Within r²SCAN, CuFeRhS4 (copper iron rhodium sulfide) [P4122] is found to have a largest spin moment within a sphere of 2.06 μB, a mean spin splitting in the top 1 eV of filled states of 0.034 eV, a mean spin splitting in the bottom 1 eV of empty states of 0.035 eV and a best other order less best altermagnet of 0.7 meV per magnetic atom.
Within r2SCAN+U, MnGa2F6 (manganese gallium fluoride) [C2/c] is found to have a largest spin moment within a sphere of 4.26 μB.
Within r2SCAN+rVV10, Ce6NiBr10 (cerium nickel bromide) [P-1] is found to have a largest spin moment within a sphere of 1.10 μB.
the Ta-Fe-Ga compound Ta4FeGa [P4/mcc] was studied in r²SCAN, where its largest spin moment within a sphere equals 1.68 μB.